We ran r²SCAN+SOC on barium titanium telluride (Ba2TiTe4) (space group P2_1/m, #11) and found that its hole-band spin splitting is 0.00 meV, its spin-splitting parameter α of the valence band is 0.00 eV Å, its CB spin splitting is 0.00 meV and its spin-splitting parameter α of the conduction band is 0.00 eV Å.
When silver scandium hafnium sulfide (Ag2Sc2HfS6) (space group P-31m, #162) is calculated with r²SCAN+SOC, the hole-band spin splitting is 0.00 meV, the spin-splitting parameter α of the valence band is 0.00 eV Å, the CB spin splitting is 0.00 meV and the spin-splitting parameter α of the conduction band is 0.00 eV Å.
We ran r²SCAN+SOC on bismuth indium gallium sulfide (BiInGa2S6) (space group C2/c, #15) and found that its hole-band spin splitting is 0.00 meV, its spin-splitting parameter α of the valence band is 0.00 eV Å, its CB spin splitting is 0.00 meV and its spin-splitting parameter α of the conduction band is 0.00 eV Å.
When RbMg(NH)(NH2) (space group Pnma) is calculated with r²SCAN+SOC, the hole-band spin splitting is 0.00 meV, the spin-splitting parameter α of the valence band is 0.00 eV Å, the CB spin splitting is 0.00 meV and the spin-splitting parameter α of the conduction band is 0.00 eV Å.
We ran r²SCAN+SOC on SrZrO3 (strontium zirconium oxide) (space group Imma, #74) and found that its hole-band spin splitting is 0.00 meV, its spin-splitting parameter α of the valence band is 0.00 eV Å, its CB spin splitting is 0.00 meV and its spin-splitting parameter α of the conduction band is 0.00 eV Å.
We ran r²SCAN+SOC on marcasite-type iron diselenide (space group Pnnm, #58) and found that its hole-band spin splitting is 0.00 meV, its spin-splitting parameter α of the valence band is 0.00 eV Å, its CB spin splitting is 0.00 meV and its spin-splitting parameter α of the conduction band is 0.00 eV Å.
We ran r²SCAN+SOC on C15H12O5 (space group P-1, #2) and found that its hole-band spin splitting is 0.00 meV, its spin-splitting parameter α of the valence band is 0.00 eV Å, its CB spin splitting is 0.00 meV and its spin-splitting parameter α of the conduction band is 0.00 eV Å.
When KLaMo2O8 (space group P-3m1) is calculated with r²SCAN+SOC, the hole-band spin splitting is 0.00 meV, the spin-splitting parameter α of the valence band is 0.00 eV Å, the CB spin splitting is 0.00 meV and the spin-splitting parameter α of the conduction band is 0.00 eV Å.
When KHIF (space group Cm, #8) is calculated with r²SCAN+SOC, the hole-band spin splitting is 0.00 meV, the spin-splitting parameter α of the valence band is 0.08 eV Å, the CB spin splitting is 0.00 meV and the spin-splitting parameter α of the conduction band is 0.08 eV Å.
When CaTaF7 (space group P21/m) is calculated with r²SCAN+SOC, the hole-band spin splitting is 0.00 meV, the spin-splitting parameter α of the valence band is 0.00 eV Å, the CB spin splitting is 0.00 meV and the spin-splitting parameter α of the conduction band is 0.00 eV Å.
When Rb2U3O8(TeO3)2 (space group P-1, #2) is calculated with r²SCAN+SOC, the hole-band spin splitting is 0.00 meV, the spin-splitting parameter α of the valence band is 0.00 eV Å, the CB spin splitting is 0.00 meV and the spin-splitting parameter α of the conduction band is 0.00 eV Å.
We ran r²SCAN+SOC on PbCeTeO6 (space group P-31c) and found that its hole-band spin splitting is 0.00 meV, its spin-splitting parameter α of the valence band is 0.00 eV Å, its CB spin splitting is 0.00 meV and its spin-splitting parameter α of the conduction band is 0.00 eV Å.
We ran r²SCAN+SOC on Cd3PCl3 (space group P-3m1, #164) and found that its hole-band spin splitting is 0.00 meV, its spin-splitting parameter α of the valence band is 0.00 eV Å, its CB spin splitting is 0.00 meV and its spin-splitting parameter α of the conduction band is 0.00 eV Å.
When Mg(XeF2)2(AsF6)2 (space group Pbam, #55) is calculated with r²SCAN+SOC, the hole-band spin splitting is 0.00 meV, the spin-splitting parameter α of the valence band is 0.00 eV Å, the CB spin splitting is 0.00 meV and the spin-splitting parameter α of the conduction band is 0.00 eV Å.
When calcium lead fluoride (Ca3PbF2) (space group Cmcm, #63) is calculated with r²SCAN+SOC, the hole-band spin splitting is 0.00 meV, the spin-splitting parameter α of the valence band is 0.00 eV Å, the CB spin splitting is 0.00 meV and the spin-splitting parameter α of the conduction band is 0.00 eV Å.
We ran r²SCAN+SOC on K2Ca(SO4)2 (space group R-3m, #166) and found that its hole-band spin splitting is 0.00 meV, its spin-splitting parameter α of the valence band is 0.00 eV Å, its CB spin splitting is 0.00 meV and its spin-splitting parameter α of the conduction band is 0.00 eV Å.
When YAg2ScO4 (space group P-3m1) is calculated with r²SCAN+SOC, the hole-band spin splitting is 0.00 meV, the spin-splitting parameter α of the valence band is 0.00 eV Å, the CB spin splitting is 0.00 meV and the spin-splitting parameter α of the conduction band is 0.00 eV Å.
We ran r²SCAN+SOC on Cu2MgSiSe3S (space group Cm, #8) and found that its hole-band spin splitting is 2 meV, its spin-splitting parameter α of the valence band is 0.10 eV Å, its CB spin splitting is 1 meV and its spin-splitting parameter α of the conduction band is 0.10 eV Å.
We ran r²SCAN+SOC on Lu2CCl2 (space group R-3m, #166) and found that its hole-band spin splitting is 0.00 meV, its spin-splitting parameter α of the valence band is 0.00 eV Å, its CB spin splitting is 0.00 meV and its spin-splitting parameter α of the conduction band is 0.00 eV Å.
We ran r²SCAN+SOC on C10H14N2O6S2 (space group P2_1/c, #14) and found that its hole-band spin splitting is 0.00 meV, its spin-splitting parameter α of the valence band is 0.00 eV Å, its CB spin splitting is 0.00 meV and its spin-splitting parameter α of the conduction band is 0.00 eV Å.
We ran r²SCAN+SOC on C7H11O15S2Sc3 (space group P-1, #2) and found that its hole-band spin splitting is 0.00 meV, its spin-splitting parameter α of the valence band is 0.00 eV Å, its CB spin splitting is 0.00 meV and its spin-splitting parameter α of the conduction band is 0.00 eV Å.
We ran r²SCAN+SOC on LaMgGeBr (space group R-3m, #166) and found that its hole-band spin splitting is 0.00 meV, its spin-splitting parameter α of the valence band is 0.00 eV Å, its CB spin splitting is 0.00 meV and its spin-splitting parameter α of the conduction band is 0.00 eV Å.
We ran r²SCAN+SOC on Ag3Ga3SiSe8 (space group P-4, #81) and found that its hole-band spin splitting is 37 meV, its spin-splitting parameter α of the valence band is 0.40 eV Å and its CB spin splitting is 0.00 meV.
When cesium rubidium neptunium sulfide (Cs3Rb2NpS6) (space group C2/m, #12) is calculated with r²SCAN+SOC, the hole-band spin splitting is 0.00 meV, the spin-splitting parameter α of the valence band is 0.00 eV Å, the CB spin splitting is 0.00 meV and the spin-splitting parameter α of the conduction band is 0.00 eV Å.
When Rb2HgCdBr6 (space group C2/m) is calculated with r²SCAN+SOC, the hole-band spin splitting is 0.00 meV, the spin-splitting parameter α of the valence band is 0.00 eV Å, the CB spin splitting is 0.00 meV and the spin-splitting parameter α of the conduction band is 0.00 eV Å.
We ran r²SCAN+SOC on SrAl4O7 (strontium dialuminate) (space group C2/c, #15) and found that its hole-band spin splitting is 0.00 meV, its spin-splitting parameter α of the valence band is 0.00 eV Å, its CB spin splitting is 0.00 meV and its spin-splitting parameter α of the conduction band is 0.00 eV Å.
When AgC2N2H4S (space group P-1, #2) is calculated with r²SCAN+SOC, the hole-band spin splitting is 0.00 meV, the spin-splitting parameter α of the valence band is 0.00 eV Å, the CB spin splitting is 0.00 meV and the spin-splitting parameter α of the conduction band is 0.00 eV Å.
When Ba3SiI2 (space group Fddd, #70) is calculated with r²SCAN+SOC, the hole-band spin splitting is 0.00 meV, the spin-splitting parameter α of the valence band is 0.00 eV Å, the CB spin splitting is 0.00 meV and the spin-splitting parameter α of the conduction band is 0.00 eV Å.
When YAg2InO4 (space group P-3m1) is calculated with r²SCAN+SOC, the hole-band spin splitting is 0.00 meV, the spin-splitting parameter α of the valence band is 0.00 eV Å, the CB spin splitting is 0.00 meV and the spin-splitting parameter α of the conduction band is 0.00 eV Å.
When (NO2)2(S3O10) (space group Cc, #9) is calculated with r²SCAN+SOC, the hole-band spin splitting is 0.00 meV and the CB spin splitting is 0.00 meV.
When lithium thallium copper chloride (Li2TlCuCl4) (space group Cmcm, #63) is calculated with r²SCAN+SOC, the hole-band spin splitting is 0.00 meV, the spin-splitting parameter α of the valence band is 0.00 eV Å, the CB spin splitting is 0.00 meV and the spin-splitting parameter α of the conduction band is 0.00 eV Å.